Calculated properties

tetragonal SnGe$_2$ in I-4m2, #119, (100) surface, 8.4 Å film, hydrogen-capped | LDA | valence band maximum below the vacuum level: 4.49 eV
perovskite GaGdO$_3$, (001) surface, top layer O, then 2 O and Gd, from the bulk band edges | HSE06 | valence band maximum below the vacuum level: 6.93 eV
Ba2P2TeO9 in P-1, (001) surface, ending in Te over O, from the bulk band edges | HSE06 | valence band maximum below the vacuum level: 6.92 eV
monoclinic Hf$_3$Ba$_2$O$_8$ in C2/m, #12, (31-1) surface, top layer O, then O and Hf, from the bulk band edges | HSE06 | valence band maximum below the vacuum level: 6.88 eV
gamma-TaON, (110) surface, top layer O, then N, from the bulk band edges | HSE06 | valence band maximum below the vacuum level: 7.34 eV
ZnAlCrO4 in Imma, (001) surface | r²SCAN+U | valence band maximum below the vacuum level: 5.94 eV
trigonal Ga$_3$InN$_2$As$_2$ in P3m1, #156, (11-20) surface, 9.1 Å film | HSE06 | valence band maximum below the vacuum level: 4.82 eV
orthorhombic Nb$_3$O$_7$F in Cmm2, #35, (100) surface | r2SCAN | valence band maximum below the vacuum level: 7.48 eV